- Al6NiLa [P4/mmm]: r²SCAN density of states at the Fermi level 0.22 per eV per atom
- W6ThLa3O24 [P1]: HSEsol computed bandgap energy 2.20 eV
- VK3O3S [P21/m], hydrogen interstitial: r2SCAN with HSE06 band edges charge-state transition level (0/+) referenced to the VBM 2.64 eV, charge-state transition level (0/+) under the CBM 1.70 eV, charge-state transition level (-/0) referenced to the VBM 3.83 eV, charge-state transition level (-/0) under the CBM 0.51 eV
- Al2AsSb [R3m]: PET-OMAD-S (machine-learned potential) formation energy from the elements -0.24 eV/atom
- InBa2O3Cl [P4/nmm]: PBEsol computed direct band gap 2.660 eV
- PtPdNi2Si2 [P4mm]: r²SCAN bandgap calculated with spin–orbit coupling (SOC) 0.00 eV
- CuPd6W [P4/mmm]: r²SCAN C11 278 GPa, C12 170 GPa, C13 165 GPa, C33 259 GPa, C44 109 GPa, C66 105 GPa
- Rh3RuV2 [P2/m]: r²SCAN magnetic moment per atom 0.00 Bohr magnetons per atom
- ZnSc3N [R-3c]: r²SCAN density of states at the Fermi level 0.094 per eV per atom
- AlCoSc [P-62m]: r²SCAN L* value 80, a* (CIELAB colour) -2, yellowness (b*) 0.00, CIELAB chroma C* 2
- HfGe2/AlGaAs2 (001) contact: r²SCAN interface energy E_int 0.01 J m⁻²
- Cr2CoCeO8 [Cm]: HSE06 computed bandgap energy 1.82 eV
- SrBa3N2F2 [Cm]: r²SCAN (remark: signs depend on the cell's orientation) EO coefficient r42 14.8 pm/V, EO coefficient r33 -10.4 pm/V, EO coefficient r23 8.03 pm/V, EO coefficient r21 -6.82 pm/V, EO coefficient r62 -5.11 pm/V, EO coefficient r53 -4.46 pm/V
- AuCu2Pd [P4/mmm]: r²SCAN real part of the dielectric function at 633 nm -9.6, imaginary part of the relative permittivity at 633 nm 17
- BiYSr3Se3 [I-43m]: HSE06 computed smallest direct gap 1.26 eV, bandgap calculated with spin–orbit coupling (SOC) 0.86 eV
- CoLaC [P42/mmc]: isotropic Eliashberg theory in PBEsol superconducting T_c within the isotropic approximation to Eliashberg theory 0.0 K